monoclinic hafnium selenide (HfSe2) (space group No. 14) / vdW-DF3-opt2 / unit cell volume (Z = 4): 273.4 Å³
monoclinic hafnium tungsten titanium oxide (HfW2TiO8) (space group No. 10) / DFT-PBEsol / unit cell volume: 135.7 Å³ / number of formula units Z: 1